First-principles data

At the r2SCAN meta-GGA level, tetragonal HfMn2Pt9 (No. 123) shows a η of the EFG at Hf of 0.00, a Vzz(Mn) of 0.04 ×10²¹ V/m² and a η of the EFG at Mn of 0.00.
At the r²SCAN+U shifted to the HSE06 gap level, orthorhombic RbPaVO4 (No. 74) shows a theoretical E_onset − Eg of 0.10 eV, a direct optical absorption onset E_onset at 10 μm⁻¹ of 4.87 eV, a direct contribution to the absorption coefficient at 589 nm of 0.00 per μm and a limiting efficiency of a 0.5-micrometre-thick solar cell based on the direct absorption spectrum of 7.9 %.
At the r²SCAN+rVV10 level, BiRuO4 (Pna21) shows a D_calc of 8.33 g cm⁻³ and a cohesive energy per atom of 4.69 eV/atom.
According to r²SCAN shifted to the HSE06 gap+SOC, cubic Bi2MgSe4 (No. 227) has a zero-frequency electronic refractive index of 3.35, an ε∞ of 11.3, a refractive index at 589 nm of 4.59, a direct optical absorption onset E_onset at 1 μm⁻¹ of 1.87 eV, a theoretical E_onset − Eg of 0.56 eV and a direct optical absorption onset E_onset at 10 μm⁻¹ of 1.97 eV.
At the r2SCAN meta-GGA level, Sc3Pd2Al7 (R-3m) shows an ωp of 4.08 eV, a Fermi-surface rms average of vF of 4.89 ×10⁵ m/s, a ρλ of 15.2 ×10⁻¹⁶ Ω m², a minimum plasma frequency of 2.89 eV, a maximum plasma frequency of 4.56 eV and a ρλ product along the best axis of 12.4 ×10⁻¹⁶ Ω m².
At the r2SCAN meta-GGA level, orthorhombic nickel trialuminide (No. 62) shows a nickel 3d density of states at the Fermi energy per eV per nickel atom of 0.23 and an aluminum 3p density of states at the Fermi energy per eV per aluminum atom of 0.19.
According to r2SCAN meta-GGA, Zr9In2Sn (P4/mmm) has a ⟨q_Bader⟩(Zr) of 0.52 e, a ⟨q_Bader⟩(In) of -1.49 e and a ⟨q_Bader⟩(Sn) of -1.66 e.
At the HSE06+SOC level, electrons in the conduction band of monoclinic ZnSnSbAs (No. 9) shows a maximum PF/τ at 300 K of 8.5 ×10¹⁰ W/(m K² s), a maximum PF/τ at 600 K of 31 ×10¹⁰ W/(m K² s) and a maximum PF/τ at 900 K of 61 ×10¹⁰ W/(m K² s).
According to r2SCAN meta-GGA, YHf2N3 (I4/mmm) has a ΔHf of -1.88 eV/atom.
At the r²SCAN+rVV10 level, NiAs2S4 (P21/m) shows a theoretical direct gap Eg^dir of 1.27 eV.
At the r2SCAN meta-GGA level, the (10-10) surface of trigonal Sr3Ga3Ge2TaO14 (No. 150) shows a surface energy per unit area of 0.99 J m-2.
According to r²SCAN+rVV10 with HSE06 band edges, SrH2 (100) covered by Cu2ZnGeS4 (001) has a valence band offset (Cu2ZnGeS4 relative to SrH2) of 1.09 eV and a conduction band offset (Cu2ZnGeS4 relative to SrH2) of -1.45 eV.
At the r2SCAN meta-GGA level, the (301) surface of tetragonal chromium dihydride (No. 139) shows a surface energy per unit area of 0.94 J m-2.
At the r2SCAN meta-GGA level, tetragonal sodium carbide (No. 142) shows a hull distance of 115 meV/atom, a cohesive energy per atom of 4.23 eV/atom and a D_calc of 1.64 g cm⁻³. In the lab, it shows a density of 1.575 g/cm³ (tetragonal).
At the HSE06+SOC level, the Cd0.125Zn0.875O/ZnO interface, coherently strained to (0001)-oriented Cd0.125Zn0.875O (remark: this method failed a lab check: barrier for holes) shows a valence band offset (Cd0.125Zn0.875O relative to ZnO) of 0.078 eV.
According to r²SCAN+U, tetragonal NiRhO4 (No. 109) has an absorptive part of the interband relative permittivity at 0.5 eV of 71, an absorptive part of the interband relative permittivity at 0.75 eV of 33, an absorptive part of the interband relative permittivity at 1 eV of 18, an absorptive part of the interband relative permittivity at 1.25 eV of 16, an absorptive part of the interband relative permittivity at 1.5 eV of 16 and an absorptive part of the interband relative permittivity at 2 eV of 9.2.